DFT results

Task: estimate the r²SCAN+rVV10 result for Ce1 La2 P3 (space group P-3m1).
Answer: E above hull 0.0 meV atom⁻¹, cohesive energy E_c 5.70 eV/atom, DOS at E_F 0.60 per eV per atom, γ_bare 8.52 mJ/(mol K²) and ρ_calc 5.25 g/cm³

Task: estimate the r²SCAN+rVV10 result for VSe4I (space group C2/c).
Answer: E above hull 22 meV atom⁻¹, cohesive energy E_c 3.29 eV/atom, DOS at E_F 0.20 per eV per atom, γ_bare 2.82 mJ/(mol K²), ρ_calc 4.96 g/cm³ and DFT+SOC formation energy -0.426 eV/atom

Q: What does r²SCAN give for C3 S3 Sc4 Zr2 (space group C2/c)?
A: The E above hull is 26 meV atom⁻¹, the cohesive energy E_c is 6.49 eV/atom, the DOS at E_F is 0.29 per eV per atom, the γ_bare is 8.2 mJ/(mol K²) and the ρ_calc is 4.45 g/cm³.

Task: estimate the r²SCAN result for Al1 C2 Mo4 Zn1 (space group P-6m2).
Answer: E above hull 97 meV atom⁻¹, cohesive energy E_c 5.45 eV/atom, DOS at E_F 0.43 per eV per atom, γ_bare 8.08 mJ/(mol K²) and ρ_calc 7.86 g/cm³

Q: What does r²SCAN give for Ga2 Ni4 Sc1 Zr1 (space group P-6m2)?
A: The E above hull is 11 meV atom⁻¹, the cohesive energy E_c is 4.84 eV/atom, the DOS at E_F is 0.70 per eV per atom, the γ_bare is 13.28 mJ/(mol K²) and the ρ_calc is 7.40 g/cm³.

Q: What does r²SCAN+rVV10 give for Se4 Ta3 Te2 (space group P3m1)?
A: The E above hull is 46 meV atom⁻¹, the cohesive energy E_c is 5.26 eV/atom, the DOS at E_F is 0.42 per eV per atom, the γ_bare is 9.00 mJ/(mol K²), the ρ_calc is 8.30 g/cm³ and the DFT+SOC formation energy is -0.725 eV/atom.

Q: What does r²SCAN give for Zr3CoAu (space group C2/m)?
A: The E above hull is 132 meV atom⁻¹, the cohesive energy E_c is 5.31 eV/atom, the DOS at E_F is 0.97 per eV per atom, the γ_bare is 11.45 mJ/(mol K²), the ρ_calc is 8.88 g/cm³ and the DFT+SOC formation energy is -0.283 eV/atom.

Task: estimate the r²SCAN result for Cu1 Rh2 Y3 (space group P-3m1).
Answer: E above hull 17 meV atom⁻¹, cohesive energy E_c 5.19 eV/atom, DOS at E_F 0.47 per eV per atom, γ_bare 6.60 mJ/(mol K²) and ρ_calc 7.35 g/cm³

Task: estimate the r²SCAN+rVV10 result for C1 Co1 Y2 (space group Immm).
Answer: E above hull 48 meV atom⁻¹, cohesive energy E_c 5.64 eV/atom, DOS at E_F 0.58 per eV per atom, γ_bare 5.48 mJ/(mol K²) and ρ_calc 5.10 g/cm³

Q: What does r²SCAN give for Ir2PtZn8 (space group Cmmm)?
A: The E above hull is 81 meV atom⁻¹, the cohesive energy E_c is 3.15 eV/atom, the DOS at E_F is 0.39 per eV per atom, the γ_bare is 10.2 mJ/(mol K²), the ρ_calc is 11.18 g/cm³ and the DFT+SOC formation energy is -0.256 eV/atom.

Q: What does r²SCAN give for Cu1 P1 Y1 (space group P-6m2)?
A: The E above hull is 105 meV atom⁻¹, the cohesive energy E_c is 4.94 eV/atom, the DOS at E_F is 0.44 per eV per atom, the γ_bare is 3.09 mJ/(mol K²) and the ρ_calc is 5.79 g/cm³.

Task: estimate the r²SCAN+rVV10 result for S1 Sb2 Te3 Y6 (space group C2/m).
Answer: E above hull 34 meV atom⁻¹, cohesive energy E_c 5.17 eV/atom, DOS at E_F 0.30 per eV per atom, γ_bare 8.4 mJ/(mol K²), ρ_calc 5.91 g/cm³ and DFT+SOC formation energy -1.641 eV/atom

Task: estimate the r²SCAN result for Al8 Fe9 Y2 (space group R-3m).
Answer: E above hull 11 meV atom⁻¹, cohesive energy E_c 4.47 eV/atom, DOS at E_F 0.38 per eV per atom, γ_bare 16.9 mJ/(mol K²) and ρ_calc 5.37 g/cm³

Q: What does r²SCAN give for B2 Mg1 Ru5 Zr2 (space group P4/mbm)?
A: The E above hull is 17 meV atom⁻¹, the cohesive energy E_c is 6.22 eV/atom, the DOS at E_F is 0.76 per eV per atom, the γ_bare is 17.9 mJ/(mol K²) and the ρ_calc is 8.95 g/cm³.

Task: estimate the r²SCAN result for P1 Pt5 Sn1 (space group P4/mmm).
Answer: E above hull 19 meV atom⁻¹, cohesive energy E_c 5.42 eV/atom, DOS at E_F 0.33 per eV per atom, γ_bare 5.46 mJ/(mol K²), ρ_calc 16.8 g/cm³ and DFT+SOC formation energy -0.367 eV/atom

Q: What does r²SCAN give for Ag1 Pd9 Pt2 (space group P4/mmm)?
A: The E above hull is 15 meV atom⁻¹, the cohesive energy E_c is 4.28 eV/atom, the DOS at E_F is 1.37 per eV per atom, the γ_bare is 38.6 mJ/(mol K²), the ρ_calc is 13.29 g/cm³ and the DFT+SOC formation energy is -0.023 eV/atom.

Q: What does r²SCAN give for CaZn6Ga2 (space group P4/mmm)?
A: The E above hull is 67 meV atom⁻¹, the cohesive energy E_c is 2.04 eV/atom, the DOS at E_F is 0.24 per eV per atom, the γ_bare is 5.22 mJ/(mol K²) and the ρ_calc is 6.32 g/cm³.

Task: estimate the r²SCAN result for In4 Rh1 (space group P4/mmm).
Answer: E above hull 64 meV atom⁻¹, cohesive energy E_c 3.26 eV/atom, DOS at E_F 0.54 per eV per atom, γ_bare 6.40 mJ/(mol K²) and ρ_calc 7.70 g/cm³

Task: estimate the r²SCAN result for Co1 Cr3 N1 (space group Cmcm).
Answer: E above hull 238 meV atom⁻¹, cohesive energy E_c 4.10 eV/atom, DOS at E_F 0.68 per eV per atom, γ_bare 8.00 mJ/(mol K²) and ρ_calc 6.89 g/cm³

Task: estimate the r²SCAN result for Al1 Ca1 Sr2 (space group P4mm).
Answer: E above hull 60 meV atom⁻¹, cohesive energy E_c 2.40 eV/atom, DOS at E_F 0.31 per eV per atom, γ_bare 2.96 mJ/(mol K²) and ρ_calc 2.53 g/cm³

Task: estimate the r²SCAN result for Ge2 Ni1 Rh1 Y1 (space group P4/nmm).
Answer: E above hull 0.0 meV atom⁻¹, cohesive energy E_c 5.26 eV/atom, DOS at E_F 0.33 per eV per atom, γ_bare 3.95 mJ/(mol K²) and ρ_calc 7.99 g/cm³

Q: What does r²SCAN+rVV10 give for Co1 Te2 V1 (space group P2_1/c)?
A: The E above hull is 99 meV atom⁻¹, the cohesive energy E_c is 4.04 eV/atom, the DOS at E_F is 0.25 per eV per atom, the γ_bare is 2.32 mJ/(mol K²), the ρ_calc is 6.68 g/cm³ and the DFT+SOC formation energy is -0.304 eV/atom.

Task: estimate the r²SCAN result for Ir1 Mg3 Pt2 (space group P4/mmm).
Answer: E above hull 28 meV atom⁻¹, cohesive energy E_c 4.65 eV/atom, DOS at E_F 0.28 per eV per atom, γ_bare 4.02 mJ/(mol K²), ρ_calc 11.99 g/cm³ and DFT+SOC formation energy -0.679 eV/atom

Task: estimate the r²SCAN result for ScZr2Ni (space group P4mm).
Answer: E above hull 93 meV atom⁻¹, cohesive energy E_c 5.19 eV/atom, DOS at E_F 1.07 per eV per atom, γ_bare 10.12 mJ/(mol K²) and ρ_calc 6.00 g/cm³

Q: What does r²SCAN give for Co1 Pd9 Ti2 (space group P4/mmm)?
A: The E above hull is 27 meV atom⁻¹, the cohesive energy E_c is 4.70 eV/atom, the DOS at E_F is 0.59 per eV per atom, the γ_bare is 16.7 mJ/(mol K²) and the ρ_calc is 10.52 g/cm³.

Q: What does r²SCAN give for Ga5 Mg1 Pd2 (space group Immm)?
A: The E above hull is 70 meV atom⁻¹, the cohesive energy E_c is 3.36 eV/atom, the DOS at E_F is 0.31 per eV per atom, the γ_bare is 5.76 mJ/(mol K²) and the ρ_calc is 7.19 g/cm³.

Task: estimate the r²SCAN result for Al2 Cu4 Ni1 Zn1 (space group P4/mmm).
Answer: E above hull 87 meV atom⁻¹, cohesive energy E_c 3.82 eV/atom, DOS at E_F 0.36 per eV per atom, γ_bare 6.72 mJ/(mol K²) and ρ_calc 7.40 g/cm³

Task: estimate the r²SCAN result for Ni3Pt3Ga2 (space group Pmmm).
Answer: E above hull 14 meV atom⁻¹, cohesive energy E_c 5.00 eV/atom, DOS at E_F 0.45 per eV per atom, γ_bare 8.48 mJ/(mol K²), ρ_calc 14.2 g/cm³ and DFT+SOC formation energy -0.401 eV/atom

Q: What does r²SCAN give for Zr2IrPt (space group Pmc21)?
A: The E above hull is 8 meV atom⁻¹, the cohesive energy E_c is 7.13 eV/atom, the DOS at E_F is 0.79 per eV per atom, the γ_bare is 7.44 mJ/(mol K²), the ρ_calc is 12.6 g/cm³ and the DFT+SOC formation energy is -1.072 eV/atom.

Q: What does r²SCAN give for Cu3 F5 O1 (space group P2_1)?
A: The E above hull is 77 meV atom⁻¹, the cohesive energy E_c is 3.64 eV/atom, the DOS at E_F is 0.13 per eV per atom, the γ_bare is 2.79 mJ/(mol K²) and the ρ_calc is 5.18 g/cm³.

Q: What does r²SCAN give for C2 Ni1 Sm1 (space group Amm2)?
A: The E above hull is 0.0 meV atom⁻¹, the DOS at E_F is 0.34 per eV per atom, the γ_bare is 3.20 mJ/(mol K²) and the ρ_calc is 7.59 g/cm³.

Task: estimate the r²SCAN result for Al3 Ca2 Pd2 (space group C2/m).
Answer: E above hull 1 meV atom⁻¹, cohesive energy E_c 4.03 eV/atom, DOS at E_F 0.36 per eV per atom, γ_bare 5.95 mJ/(mol K²) and ρ_calc 4.34 g/cm³